First-principles data

According to r2SCAN, ordered Mg0.5Zn0.5 (Pnma) has an electrons per atom (filled shells, Zn 3d) of 10 and a band centre from the Fermi level (filled shells, Zn 3d) of -7.71 eV.

According to r2SCAN, Ba2Ag2Au4Al (I4/mmm) has an electrons per atom (filled shells, Al 3p) of 2.7 and a band centre from the Fermi level (filled shells, Al 3p) of -3.01 eV.

According to r2SCAN, NiZn8Ga2 (C2/m) has an electrons per atom (filled shells, Ga 4p) of 3.3 and a band centre from the Fermi level (filled shells, Ga 4p) of -3.85 eV.

At the r2SCAN level, In8Sn2Bi (C2/m) shows an electrons per atom (filled shells, Sn 5p) of 2.4, a band centre from the Fermi level (filled shells, Sn 5p) of -3.14 eV, an electrons per atom (filled shells, Bi 6s) of 1.8, a band centre from the Fermi level (filled shells, Bi 6s) of -10.62 eV, an electrons per atom (filled shells, Bi 6p) of 3.1 and a band centre from the Fermi level (filled shells, Bi 6p) of -2.42 eV.

According to r2SCAN, V6RhAl (Pm-3) has an electrons per atom (filled shells, V 3d) of 4.0, a band centre from the Fermi level (filled shells, V 3d) of -1.68 eV, an electrons per atom (filled shells, Rh 4d) of 8.2, a band centre from the Fermi level (filled shells, Rh 4d) of -3.76 eV, an electrons per atom (filled shells, Al 3p) of 2.6 and a band centre from the Fermi level (filled shells, Al 3p) of -3.00 eV.

According to r2SCAN, Hf4Zn2Al5 (P2/m) has an electrons per atom (filled shells, Hf 5d) of 3.4, a band centre from the Fermi level (filled shells, Hf 5d) of -2.04 eV, an electrons per atom (filled shells, Zn 3d) of 9.9, a band centre from the Fermi level (filled shells, Zn 3d) of -7.53 eV, an electrons per atom (filled shells, Al 3p) of 2.3 and a band centre from the Fermi level (filled shells, Al 3p) of -3.07 eV.

At the r2SCAN+rVV10 level, C7H19Cl2IrOP2 (Pc) shows an electrons per atom (filled shells, Ir 5d) of 7.6, a band centre from the valence band top (filled shells, Ir 5d) of -2.50 eV, an electrons per atom (filled shells, H 1s) of 0.6, a band centre from the valence band top (filled shells, H 1s) of -4.49 eV, an electrons per atom (filled shells, C 2p) of 3.3 and a band centre from the valence band top (filled shells, C 2p) of -4.56 eV.

According to r2SCAN, Li7USe6 (R3) has an electrons per atom (filled shells, U 6d) of 2.7, an electrons per atom (filled shells, U 5f) of 2.9, a band centre from the valence band top (filled shells, U 5f) of -0.60 eV, an electrons per atom (filled shells, Se 4p) of 4.9 and a band centre from the valence band top (filled shells, Se 4p) of -1.45 eV.

At the r2SCAN level, Ca2Cu3Ge2 (C2/m) shows an electrons per atom (filled shells, Cu 3d) of 9.8, a band centre from the Fermi level (filled shells, Cu 3d) of -3.22 eV, an electrons per atom (filled shells, Ge 4s) of 1.7, a band centre from the Fermi level (filled shells, Ge 4s) of -8.57 eV, an electrons per atom (filled shells, Ge 4p) of 3.7 and a band centre from the Fermi level (filled shells, Ge 4p) of -2.77 eV.

At the r2SCAN+rVV10 level, SrZrCl6 (R-3) shows an electrons per atom (filled shells, Zr 4d) of 2.3, an electrons per atom (filled shells, Cl 3p) of 5.5 and a band centre from the valence band top (filled shells, Cl 3p) of -1.23 eV.

At the r2SCAN+rVV10 level, C12H12N2O5 (P-1) shows an electrons per atom (filled shells, C 2p) of 2.7, a band centre from the valence band top (filled shells, C 2p) of -4.84 eV, an electrons per atom (filled shells, H 1s) of 0.7, a band centre from the valence band top (filled shells, H 1s) of -5.14 eV, an electrons per atom (filled shells, O 2p) of 4.4 and a band centre from the valence band top (filled shells, O 2p) of -3.33 eV.

According to r2SCAN+rVV10, In2AlSbSe6 (C2/c) has an electrons per atom (filled shells, Sb 5p) of 2.4, an electrons per atom (filled shells, Se 4p) of 4.5 and a band centre from the valence band top (filled shells, Se 4p) of -2.37 eV.

At the r2SCAN level, Sc5Zr5Sn6 (Amm2) shows an electrons per atom (filled shells, Sn 5p) of 3.2 and a band centre from the Fermi level (filled shells, Sn 5p) of -2.65 eV.

According to r2SCAN, Ag4AlSn (P4/mmm) has an electrons per atom (filled shells, Ag 4d) of 9.8, a band centre from the Fermi level (filled shells, Ag 4d) of -5.43 eV, an electrons per atom (filled shells, Al 3p) of 2.6, a band centre from the Fermi level (filled shells, Al 3p) of -4.13 eV, an electrons per atom (filled shells, Sn 5s) of 1.6 and a band centre from the Fermi level (filled shells, Sn 5s) of -7.04 eV.

According to r2SCAN, Sr4MgFe2O6S2 (P-4m2) has an electrons per atom (filled shells, Fe 3d) of 5.9, a band centre from the valence band top (filled shells, Fe 3d) of -3.94 eV, an electrons per atom (filled shells, O 2p) of 5.2, a band centre from the valence band top (filled shells, O 2p) of -2.85 eV, an electrons per atom (filled shells, S 3p) of 5.4 and a band centre from the valence band top (filled shells, S 3p) of -1.82 eV.

According to r2SCAN, ordered AgSn0.5Si0.5S2 (Pmn21) has an electrons per atom (filled shells, S 3p) of 4.7 and a band centre from the valence band top (filled shells, S 3p) of -3.15 eV.